First-principles data

With DFT (r2SCAN), we obtain for A15 Nb₃Pb a unit cell volume (8 atoms) of 153.3 Å³. With MACE-MPA-0 (machine-learned potential), we obtain for Ruddlesden–Popper Sr₃Ru₂O₇ (I4/mmm) a volume of the conventional unit cell of 324.0 Å³ and a number of formula units Z of 2. With DFT (r2SCAN), we obtain for ScPtAs (Pnma) a volume of the conventional unit cell (Z = 4) of 204.7 Å³. With DFT (PBE), we obtain for SrZrO₃ (Amm2) a unit cell volume of 146.2 Å³, a number of formula units Z of 2 and a volume per atom of 14.62 Å³. Calculations on PbZrO₃ (Pnma) with DFT (PBEsol) yield a volume of the conventional unit cell of 278.2 Å³ and a number of formula units Z of 4. With r2SCAN+rVV10, we obtain for Ag(O₂)₂F (C2/m) a unit cell volume (Z = 2) of 165.8 Å³. With PET-OMAD-S+D3(BJ) (machine-learned potential), we obtain for AgCN (R3m) (remark: doubtful: it relaxed to a cell whose proportions differ from the given one's by over 8%) a volume of the unit cell (hexagonal axes, Z = 3) of 143.9 Å³. With DFT (r2SCAN), we obtain for L12 Cu₃Al a cell volume of 48.44 Å³, a number of formula units Z of 1 and a volume per atom of 12.11 Å³. With r2SCAN+rVV10, we obtain for Mg₂Cd₂Te₃Se (C2) a conventional cell volume (16 atoms) of 514.1 Å³. With DFT (r2SCAN), we obtain for AlSiTe3 (P-31m) a conventional cell volume of 306.4 Å³ and a number of formula units Z of 2. Calculations on GaVO₄ (Cmcm) with PET-OMat-S+D3(BJ) (machine-learned potential) yield a unit cell volume (Z = 4) of 283.8 Å³. With DFT (PBEsol), we obtain for ZrTi₃Si₄ (Pmmm) a unit cell volume of 120.0 Å³, a number of atoms in the cell of 8 and a volume per atom of 15.00 Å³. With DFT (r2SCAN), we obtain for BaSr₃Cu₈O₁₆ (Pmmm) a unit cell volume of 401.8 Å³ and a number of atoms in the cell of 28. With DFT (r2SCAN), we obtain for Mn₂RhZn (F4̄3m) a cell volume of 222.1 Å³ and a number of formula units Z of 4. With PET-OMat-S (machine-learned potential), we obtain for Ca₂ZnGa (Fm3̄m) a cell volume V of 397.8 Å³ and a number of formula units Z of 4. Calculations on Ru₂NiAl₄ (R3̄m) with DFT (PBEsol) yield a conventional cell volume (hexagonal axes, Z = 3) of 296.1 Å³. Calculations on Cd₂Si₂SbAs₃ (C2) with r2SCAN+rVV10 yield a unit cell volume (16 atoms) of 402.1 Å³ and a volume per atom of 25.13 Å³. With DFT (PBE), we obtain for Ca5V2Bi6 (Pbam) a cell volume of 819.5 Å³ and a number of atoms in the cell of 26. With r2SCAN+D3(BJ), we obtain for Y₄CuZn₂Al (R3̄m) a unit cell volume (hexagonal axes, Z = 3) of 527.4 Å³ and a volume per atom of 21.98 Å³. With hybrid DFT (HSE06), we obtain for Ga₂SbP (Pmc2₁) a unit cell volume of 194.7 Å³ and a number of atoms in the cell of 8. Calculations on TaV2Rh (P42/mmc) with DFT (r2SCAN) yield a cell volume V (8 atoms) of 117.8 Å³. With MACE-MPA-0 (machine-learned potential), we obtain for CsRb3O4 (C2) a unit cell volume of 396.1 Å³ and a number of atoms in the cell of 16. With OFR2, we obtain for HgSnSe (P3m1) a conventional cell volume of 81.24 Å³ and a number of atoms in the cell of 3. Calculations on LiNbOsSn (F-43m) with rev-vdW-DF2 yield a unit cell volume (16 atoms) of 258.9 Å³ and a volume per atom of 16.18 Å³.